DFT (r2SCAN) predicts that Ag2ZnIn2 in No. 15 has an ε′(633 nm) of -28 and a dielectric loss factor ε″ at 633 nm wavelength of 20.
DFT (r2SCAN) predicts that Sc8N5 in R-3m has an ε′(633 nm) of -0.24 and a dielectric loss factor ε″ at 633 nm wavelength of 6.3.